With r2SCAN shifted to the HSE06 gap, we obtain for orthorhombic Cr2BaS4 (Pmmn) a calculated absorption edge offset above Eg of 0.05 eV, a threshold energy for direct absorption of 10 per micrometer of 2.61 eV, a direct optical absorption coefficient α at λ = 589 nm of 0.00 per μm and an ideal solar cell efficiency η (thickness L = 0.5 μm, direct absorption) of 11.9 %.
With r2SCAN+rVV10 shifted to the HSE06 gap, we obtain for tetragonal Sn3NaK3Se8 (P4/nbm) a calculated absorption edge offset above Eg of 0.10 eV, a threshold energy for direct absorption of 10 per micrometer of 2.98 eV, a direct optical absorption coefficient α at λ = 589 nm of 0.00 per μm and an ideal solar cell efficiency η (thickness L = 0.5 μm, direct absorption) of 12.0 %.
Calculations on triclinic CuICl (P-1) with r2SCAN+rVV10 shifted to the HSE06 gap yield a calculated absorption edge offset above Eg of 0.07 eV, a threshold energy for direct absorption of 10 per micrometer of 1.89 eV and an ideal solar cell efficiency η (thickness L = 0.5 μm, direct absorption) of 25.6 %.
Calculations on tetragonal Ba4As2Te (I41/amd) with r2SCAN+rVV10 shifted to the HSE06 gap yield a calculated absorption edge offset above Eg of 0.44 eV, a threshold energy for direct absorption of 10 per micrometer of 2.18 eV, a direct optical absorption coefficient α at λ = 589 nm of 4.4 per μm and an ideal solar cell efficiency η (thickness L = 0.5 μm, direct absorption) of 20.1 %.
With r2SCAN+U shifted to the HSE06 gap, we obtain for orthorhombic MgNiFeO9P2 (Pnma) a calculated absorption edge offset above Eg of 0.02 eV, a threshold energy for direct absorption of 10 per micrometer of 1.29 eV, a direct optical absorption coefficient α at λ = 589 nm of 11 per μm and an ideal solar cell efficiency η (thickness L = 0.5 μm, direct absorption) of 32.2 %.
With r2SCAN+rVV10 shifted to the HSE06 gap, we obtain for triclinic C22H12S2 (P1) a calculated absorption edge offset above Eg of 0.06 eV, a direct optical absorption coefficient α at λ = 589 nm of 6.1 per μm and an ideal solar cell efficiency η (thickness L = 0.5 μm, direct absorption) of 22.5 %.
With r2SCAN+rVV10 shifted to the HSE06 gap, we obtain for C20H18O8 (P-1) a calculated absorption edge offset above Eg of 0.06 eV, a threshold energy for direct absorption of 10 per micrometer of 1.38 eV and an ideal solar cell efficiency η (thickness L = 0.5 μm, direct absorption) of 31.5 %.
Calculations on tetragonal VAg2LiS4 (I-42m) with r2SCAN shifted to the HSE06 gap yield a calculated absorption edge offset above Eg of 0.44 eV, a threshold energy for direct absorption of 10 per micrometer of 2.00 eV, a direct optical absorption coefficient α at λ = 589 nm of 14 per μm and an ideal solar cell efficiency η (thickness L = 0.5 μm, direct absorption) of 20.1 %.
Calculations on monoclinic Zn2CdRb2Se4 (C2/m) with r2SCAN+rVV10 shifted to the HSE06 gap yield a calculated absorption edge offset above Eg of 0.57 eV, a threshold energy for direct absorption of 10 per micrometer of 3.72 eV, a direct optical absorption coefficient α at λ = 589 nm of 0.00 per μm and an ideal solar cell efficiency η (thickness L = 0.5 μm, direct absorption) of 4.7 %.
Calculations on trigonal IrTlCsF6 (P312) with r2SCAN shifted to the HSE06 gap yield a calculated absorption edge offset above Eg of 0.00 eV, a threshold energy for direct absorption of 10 per micrometer of 1.96 eV, a direct optical absorption coefficient α at λ = 589 nm of 1.1 per μm and an ideal solar cell efficiency η (thickness L = 0.5 μm, direct absorption) of 10.5 %.
Calculations on beta-WCl6 with r2SCAN+rVV10 shifted to the HSE06 gap yield a calculated absorption edge offset above Eg of 0.31 eV, a threshold energy for direct absorption of 10 per micrometer of 2.84 eV, a direct optical absorption coefficient α at λ = 589 nm of 0.00 per μm and an ideal solar cell efficiency η (thickness L = 0.5 μm, direct absorption) of 8.2 %.
Calculations on orthorhombic TcBa2NaN4 (Pmmn) with r2SCAN shifted to the HSE06 gap yield a calculated absorption edge offset above Eg of 0.10 eV, a threshold energy for direct absorption of 10 per micrometer of 3.38 eV, a direct optical absorption coefficient α at λ = 589 nm of 0.00 per μm and an ideal solar cell efficiency η (thickness L = 0.5 μm, direct absorption) of 12.5 %.